Calculated properties

[DFT (r2SCAN)] ordered ScIn0.75Al0.25 (space group P4/mmm, No. 123): permittivity at 633 nm (ε1) = 3.4, permittivity at 633 nm (ε2) = 17
[DFT (r2SCAN)] La5Co2B6 (space group R-3m, No. 166): unscreened plasma energy of free electrons = 2.28 eV, least unscreened plasma energy over polarisations = 1.43 eV, lowest plasmon = 9.02 eV, sunlight absorbed by an opaque piece = 45 %, daylight through a 10 nm film = 16 %, width of hyperbolic range = 0.00 eV
[DFT (r2SCAN)] YInV2O8 (space group I-4m2, No. 119): largest Pockels coefficient = 1.29 pm/V, largest n3r = 10.4 pm/V, largest n3r over the permittivity along the field = 0.48 pm/V
[optB88-vdW] HfTe3Se (space group Ama2): volume = 30.7 Å³/atom
[HSE06 + spin-orbit coupling] TaVO5 (space group P4/n, No. 85), electrons as charge carriers: Seebeck coefficient at 900 K (doping 1e+18 per cm³) = -703 μV/K, Seebeck coefficient at 900 K (doping 1e+19 per cm³) = -505 μV/K, Seebeck coefficient at 900 K (doping 1e+20 per cm³) = -308 μV/K, Seebeck coefficient at 900 K (doping 1e+21 per cm³) = -123 μV/K
[DFT (r2SCAN)] Y2TiIr2 (space group C2/c, No. 15): absorption of a small sphere in water (400 to 700 nm) = 14 μm²/μm³, absorption of a small sphere in water (700 to 1350 nm) = 5.9 μm²/μm³
[DFT (r2SCAN)] In2Si2O7 (space group C2/m): rms displacement at 298 K (O, a) = 0.080 Å, rms displacement at 298 K (O, b) = 0.090 Å, rms displacement at 298 K (O, c) = 0.087 Å
[r2SCAN + spin-orbit coupling] orthorhombic GeS: undoped Seebeck coefficient (600 K) = -586 μV/K, undoped Seebeck coefficient (900 K) = -390 μV/K